DFT results

compound	space group	functional	formation energy [eV per atom]
rhombohedral GaBP$_2$	R3m, No. 160	PBE+D3(BJ)	-0.2
tetragonal LiAgMgI$_4$	I$\bar{4}$, No. 82	r2SCAN+rVV10	-1.0
tetragonal K$_2$Ge$_3$O$_7$	P$\bar{4}$2$_1$m, No. 113	r2SCAN+rVV10	-2.0
LaNiBN	P4/nmm	PBE	-1.0
orthorhombic MoNiP	Pnma, No. 62	r²SCAN	-0.5
monoclinic NaAuO$_2$	C2/m, No. 12	PBE	-0.8
monoclinic Rb$_2$VO$_2$(AsO$_4$)	C2, No. 5	r²SCAN	-2.1
LiNi	Pm-3m	SevenNet-0 (machine-learned potential)	0.1
tetragonal LiIn$_2$SbSe$_2$	I$\bar{4}$m2, No. 119	r2SCAN+rVV10	-0.7
rhombohedral TlCuRh$_2$Se$_4$	R3m, No. 160	r2SCAN+rVV10	-0.4
trigonal Li$_5$Zn$_6$Sc$_3$S$_{13}$	P3m1, No. 156	r²SCAN	-1.5
Ag1 F6 Ga1 Tl2	Fm3̄m, #225	r²SCAN	-2.2
tetragonal WTeO$_5$	P4, No. 75	r²SCAN	-1.7
monoclinic Hg$_4$TaCl$_6$	Pm, No. 6	r2SCAN+rVV10	-1.1
ThSe3	Pnma	r²SCAN	-1.6
SnVO3	P4mm	r2SCAN+rVV10	-2.1